First-principles data

Compound & Space group & Case & Functional & Remark & Result \\
\hline
Ru2CuAl & P4/mmm, #123 & - & WC & - & average DOS within approximately ±0.2 eV of the Fermi level 0.835 states/eV per atom; ⟨vF⟩ 3.799 10⁵ m/s \\
rock-salt CdO & - & - & SCAN & - & average DOS within approximately ±0.2 eV of the Fermi level 0.077 states/eV per atom \\
SrPbFeBiO6 & F-43m, #216 & - & LDA+SOC & not the ground state; doubtful: the result may owe much to the strain of another method's geometry & average DOS within approximately ±0.2 eV of the Fermi level 0.336 states/eV per atom; highest spin moment of any atom 2.328 Bohr magnetons \\
CTe2 & Cmce, #64 & pressurized to 3 GPa & TASK & - & average DOS within approximately ±0.2 eV of the Fermi level 0.064 states/eV per atom \\